* BaMgPt2Al (I-4m2): SCAN V/N 22 Å³/atom